| formula | space group | system | theory | remark | result |
|---|---|---|---|---|---|
| Ba4TeSe2S(001) | #74 | top layer Ba2SeS, then Ba2TeSe, from the bulk band edges | HSE06 | - | surface electron affinity 1.86 eV |
| C7H13N3O3 | #2 | - | r2SCAN+rVV10 | - | electron density of states mass 6.2 m_e; effective density of conduction states at 300 K 3.9e+20 per cm³; distance to the next conduction band 0.04 eV; hole mass 17 m_e; hole density of states mass 18 m_e; effective density of valence states at 300 K 1.9e+21 per cm³ |
| amorphous Ta2O5 | - | interstitial N | HSE06 | this method failed its lab check; a learned potential made the glass | standard deviation over sites of the transition level above valence band (+1/0) 0.40 eV; standard deviation over sites of the transition level above valence band (0/-1) 0.26 eV; standard deviation over sites of the transition level above valence band (-2/-3) 0.25 eV; standard deviation over sites of the transition level above valence band (0/-2) 0.17 eV; standard deviation over sites of the transition level above valence band (-1/-3) 0.17 eV; standard deviation over sites of the transition level above valence band (0/-3) 0.16 eV |
| AgCdInS3 | #8 | conduction electrons | HSE06 with spin–orbit coupling | - | Seebeck coefficient at 300 K (doping 1e+18 per cm³) -264 μV/K; Seebeck coefficient at 300 K (doping 1e+19 per cm³) -101 μV/K; Seebeck coefficient at 300 K (doping 1e+20 per cm³) -28 μV/K |
| CaYCuTe3 | P21/m | - | HSE06 with spin–orbit coupling | - | undoped conductivity over relaxation time (best conducting, 600 K) 0.0014 ×10¹⁸ per Ω m s; undoped conductivity over relaxation time (best conducting, 900 K) 0.047 ×10¹⁸ per Ω m s; undoped conductivity over relaxation time (second, 600 K) 0.00087 ×10¹⁸ per Ω m s; undoped conductivity over relaxation time (second, 900 K) 0.029 ×10¹⁸ per Ω m s; undoped conductivity over relaxation time (third, 600 K) 0.00019 ×10¹⁸ per Ω m s; undoped conductivity over relaxation time (third, 900 K) 0.0061 ×10¹⁸ per Ω m s |
| Hg2ZnS3 | #36 | point defect Li_Zn, defect formation energy minimized over growth conditions | r2SCAN with HSE06 band edges | - | formation energy with Fermi level in mid gap 0.38 eV |
| Cs2CuBrCl3 | I4mm | - | r2SCAN+rVV10 | - | magnetisation 0.055 T; spin polarisation at Fermi level -100 % |
| WVC2 | #166 | - | HSE06 | - | density of states within about 0.2 eV of the Fermi level 0.410 states/eV per atom; mean Fermi velocity 7.403 10⁵ m/s |
| Sn3I4Br2 | #43 | - | r²SCAN | - | volume 43.2 Å³ per atom |
| Zr5SiBi3 | #193 | - | r²SCAN | - | permittivity at 633 nm (ε1) -1.4; permittivity at 633 nm (ε2) 19 |
| C6H13NO2 | #1 | - | HSE06 | - | calculated band gap 6.82 eV |
| α-quartz silica | - | F_i–C_Si | HSE06 | C_Si–F_i(+1) can rearrange into a lower defect; C_Si–F_i can rearrange into a lower defect | net spin moment (charge +1) 0 μB |
| Pnma YScO3(001) on P-43m Cu3VSe4(110), fit 2 | - | - | r2SCAN+rVV10 | - | work of separation 0.993 J/m²; shortest distance across 1.88 Å; interface dipole 0.0195 eV |
| ordered Mg2.5Zn0.5In | #139 | - | r²SCAN | - | width of hyperbolic range 0.00 eV; mean interband ε2 from 800 to 2500 nm 51 |
| Y2Ru3Zn | R-3m | - | r²SCAN | - | mean Bader basin volume (Y) 14.9 Å³; mean Bader basin volume (Ru) 20.6 Å³; mean Bader basin volume (Zn) 15.0 Å³ |
| tetragonal HgCdTe2 (001) [zincblende (100)]/tetragonal InGaSb2 (100) [zincblende (110)] junction | - | - | r2SCAN+rVV10 | - | work of separation 0.375 J/m²; shortest distance across 2.68 Å; interface dipole -0.000206 eV |
| Sr2SiO4 (strontium orthosilicate) | #139 | - | rigid-ion Morse (force field) | - | bulk modulus 132 GPa |
| Cs2GeClBr5 | I4mm | - | PBEsol | doubtful | mean electronic relative permittivity 3.658; long-wavelength refractive index (mean over directions) 1.913 |
| TcI4 (technetium tetraiodide) | #13 | - | r2SCAN+rVV10 | - | sizes of spin moments (with spin-orbit coupling, Tc) 2.05 μB |
| RbMnN2 | Cmce | - | r²SCAN | - | energy of formation -0.36 eV per atom |
| I4/mmm Sr2TiO4(001) on P21/c Bi2O3(10-1) | - | - | r2SCAN+rVV10 | - | work of separation 0.68 J/m²; shortest distance across 2.24 Å; interface dipole -1.44 eV |
| Pd4Cu4Zn | #139 | - | r²SCAN | - | states at the Fermi level 0.31 per eV per atom |
| AgP15 | P-1 | Si on P's site, site 2i at 0.37 0.55 0.63 | r2SCAN+rVV10 with HSE06 band edges | - | zero phonon line (electron capture at charge 0) 0.91 eV; relaxation energy (electron capture at charge 0) 0.13 eV; mean phonon energy (electron capture at charge 0) 31 meV; lower bound on the Huang Rhys factor (electron capture at charge 0) 4.2; classical barrier to nonradiative capture (electron capture at charge 0) 1.16 eV; emission peak if radiative (electron capture at charge 0) 0.78 eV |
| Ba2AgSbO6 | #87 | - | PBEsol | - | shear modulus (Hill average) 38.58 GPa; Young's modulus (Hill average) 103.7 GPa; elastic constant C11 206.6 GPa; elastic constant C12 88.48 GPa; elastic constant C13 81.97 GPa |